DFT results

monoclinic Br<sub>6</sub>HfNa<sub>2</sub> (C2/m) was studied in DFT-PBEsol, where its cell volume V equals 544.7 Å³ and its number of formula units Z equals 2. Within DFT (LDA), Ge6SiC3 (Cm) is found to have a cell volume V of 299.6 Å³, a number of atoms in the cell of 20 and a volume per atom of 14.98 Å³. Within SevenNet-l3i5 (machine-learned potential), monoclinic Ag<sub>2</sub>Sn (C2/c) is found to have a cell volume V of 245.9 Å³ and a number of atoms in the cell of 12. Within DFT-r2SCAN, TlSnIF2 (Cm) is found to have a cell volume V (10 atoms) of 266.1 Å³. Within DFT-r2SCAN, monoclinic PbSiSn<sub>2</sub> (C2/m) is found to have a cell volume V of 517.2 Å³, a number of atoms in the cell of 16 and a volume per atom of 32.33 Å³. Within rev-vdW-DF2, PbSi7C4Ge4 (P3m1) is found to have a cell volume V of 253.3 Å³, a number of atoms in the cell of 16 and a volume per atom of 15.83 Å³. Within DFT-r2SCAN, rhombohedral As<sub>4</sub>Ga<sub>4</sub>InP (R3m) is found to have a cell volume V (hexagonal axes) of 700.4 Å³, a number of formula units Z of 3 and a volume per atom of 23.35 Å³. Within MACE-MPA-0+D3(BJ) (machine-learned potential), monoclinic Mo<sub>2</sub>S<sub>3</sub>Se (Pm) is found to have a cell volume V of 109.2 Å³ and a number of atoms in the cell of 6.